We ran r2SCAN+rVV10 on CaRhBi2 (P4/nmm) and found that its calculated band gap is 0.00 eV.
We ran HSE06+D3 on TiSeS4 (P2/m) (-1.2% biaxial strain in the (100) plane) and found that its calculated band gap is 1.05 eV.
When the Zr-Cu-In compound Zr2Cu2In (Cmmm) is calculated with r²SCAN, the Vzz(Zr) is -4.06 ×10²¹ V/m², the Zr quadrupolar asymmetry parameter ηQ is 0.53, the Zr quadrupolar coupling constant CQ (absolute value) is 17.3 MHz, the max. NQR freq. (Zr) is 4.94 MHz, the Vzz(Cu) is 4.06 ×10²¹ V/m² and the Cu quadrupolar asymmetry parameter ηQ is 0.64.
When the zirconium tin oxide ZrSnO4 (Cmmm) (temperature: 300) is calculated with r²SCAN, the c-axis lattice thermal conductivity at 300 K from the Boltzmann transport equation with r2SCAN is 39.45 W/mK.
We ran r²SCAN on Li3CuAl2O4F2 (P-3m1) and found that its net magnetic moment μ is 0.00 μB/atom.
We ran r²SCAN on the scandium molybdenum oxide Sc2Mo3O12 (P2/c) and found that its heat of formation is -2.61 eV per atom.
When CeCu6O8Br (Fm-3m) is calculated with r²SCAN, the closest Cu–O contact distance is 1.93 Å, the closest Ce–O contact distance is 2.33 Å and the closest Cu–Br contact distance is 3.28 Å.
We ran r2SCAN+U on the strontium manganese aluminum oxide Sr2MnAlO6 (Fm-3m) and found that its occupation n_3d per Mn atom is 4.8, its occupied Mn 3d band centre relative to EF is -3.83 eV, its occupation n_3p per Al atom is 0.6, its occupied Al 3p band centre relative to EF is -4.03 eV, its occupation n_2p per O atom is 5.1 and its occupied O 2p band centre relative to EF is -2.24 eV.
When Tl4PoO (P21/m) is calculated with r2SCAN+rVV10, the occupation n_2p per O atom is 4.9 and the occupied O 2p band centre relative to EF is -3.03 eV.
We ran r²SCAN on Fe2CrO5 (C2/c) and found that its mean combined spin moment of each Fe atom and the polarization it induces is 4.62 Bohr magnetons and its mean combined spin moment of each Cr atom and the polarization it induces is 1.96 Bohr magnetons.
We ran r2SCAN+rVV10 on Na2Zn2(C2O4)3·2H2O (P21/c) and found that its occupation n_3d per Zn atom is 10, its barycentre of the filled part of the Zn 3d band referenced to the valence band edge Ev is -3.90 eV, its occupation n_1s per H atom is 0.4, its barycentre of the filled part of the H 1s band referenced to the valence band edge Ev is -7.49 eV, its occupation n_2p per C atom is 1.9 and its barycentre of the filled part of the C 2p band referenced to the valence band edge Ev is -6.47 eV.
When the calcium tin sulfide Ca4SnS5 (I4) (absolute temperature 600 K) is calculated with r²SCAN, the lattice thermal conductivity κL of an individual 100 nm crystallite along the a axis is 1.8 W/mK, the intragranular κ_lat along the b axis (grain size 100 nm) is 1.8 W/mK and the phonon thermal conductivity in the c direction inside one 100 nm grain is 2.2 W/mK.
We ran rVV10 on a two-dimensional (2D) nanosheet of LiInI4O12 (P-1) (1 layer thick) and found that its energy of cleavage is 0.69 J/m^2.
We ran r²SCAN on the Sc-V-Al compound Sc2VAl3 (R-3m) and found that its closest V–Al contact distance is 2.67 Å and its closest Sc–Al contact distance is 3.10 Å.
We ran r²SCAN on the Sc-Mg-Cu compound Sc5Mg4Cu (P4/mmm) and found that its color coordinate L* is 78, its CIELAB a* is 0.00, its yellowness (b*) is 0.00 and its CIE 1976 a,b chroma is 0.00.
We ran r²SCAN on MgCo4Zn8 (I4/mmm) and found that its unscreened Drude plasma frequency ħω_p is 5.14 eV, its minimum Drude plasma frequency over polarization directions is 3.95 eV, its lowest volume plasmon energy Ep is 13.19 eV, its LSPR quality factor −ε′/ε″ (λ = 633 nm) is 0.05, its opaque-surface solar absorptance α_sol is 40 % and its VLT (10 nm film) is 25 %.
We ran r²SCAN on Ag2GeS3 (Cc) and found that its stiffness coefficient c44 is 13.6 GPa, its stiffness coefficient c55 is 12.0 GPa, its stiffness coefficient c66 is 11.6 GPa, its stiffness coefficient c15 is 7.7 GPa, its stiffness coefficient c25 is -7.6 GPa and its stiffness coefficient c35 is -1.2 GPa.
We ran r²SCAN on K2RuCl4F2 (C2/m) and found that its heat of formation is -1.84 eV per atom.
When LiZrIrSn (F-43m) is calculated with MPB, on r2SCAN+rVV10 with the gap of HSE06, the min. pitch of two adjacent waveguides operating at 1550 nm is 859 nm.
When the Ca-Mg-Zn compound Ca2MgZn2 (Immm) is calculated with r²SCAN, the ⟨q_Bader⟩(Ca) is 1.30 e, the ⟨q_Bader⟩(Mg) is 0.83 e and the ⟨q_Bader⟩(Zn) is -1.72 e.
When the bismuth indium sulfide Bi3InS6 (P21/m) is calculated with HSE06, the calculated minimum vertical gap between the valence and conduction bands is 1.45 eV, the calculated band gap in the presence of spin-orbit coupling is 0.93 eV and the calculated lowest direct energy gap with spin–orbit effects is 1.01 eV.
We ran r²SCAN on the potassium iron telluride K4FeTe3 (Cmc21) and found that its calculated band gap is 0.83 eV.
We ran r²SCAN on Mg4NiBi2 (I4/mcm) and found that its cell volume per atom is 22.2 Å3/atom.
When a neutral ruthenium monovacancy in Mg-Ru-Sn compound MgRuSn4 (I4/mcm) (Ru-rich regime) is calculated with r²SCAN, the defect formation energy (no ionic relaxation) is 2.70 eV and the net moment change is 0.0 Bohr magnetons.
We ran linear response in r2SCAN on AcZn2 (Imma) and found that its EPC constant λ is 1.14.
When KCu7CdO2(SeO3)2Cl9 (C2/m) is calculated with r²SCAN, the E_hull is 11 meV per atom, the E_coh is 3.40 eV per atom and the ρ is 3.83 g/cc.
When a monoclinic Ta2Te3 (20-1)/tetragonal AgInS2 (101) junction is calculated with r2SCAN+rVV10 (remark: this method failed a lab check: work of separation), the ideal work of separation (W_sep) is 0.32 J/m^2.
When the potassium bismuth manganese chloride KBiMnCl6 (P-31c) is calculated with r2SCAN+U+rVV10, the mh* (ab plane) is 19 m₀ and the hole eff. mass (c direction) is 31 m₀.
We ran LDA on KOsF6 (R-3m) and found that its directionally averaged hole effective mass (harmonic mean) is 5.490 m₀ and its maximum site-projected spin moment is 2.017 Bohr magnetons.
When fluorcaphite (SrCa4(PO4)3F) (absolute temperature 300 K) is calculated with r²SCAN, the lattice thermal conductivity κL in the a direction is 1.4 W/mK, the κ_lat (b axis) is 1.4 W/mK and the κL along c is 1.7 W/mK.
We ran r2SCAN+rVV10 on La5Sb2Te2 (Cmce) and found that its average Bader volume of La is 26.2 Å3, its average Bader volume of Sb is 38.2 Å3 and its average Bader volume of Te is 43.2 Å3.
We ran r2SCAN+rVV10 on a neutral selenium monovacancy in B4 MgSe (Se-rich regime) and found that its defect formation energy (no ionic relaxation) is 4.91 eV and its net moment change is 0.0 Bohr magnetons.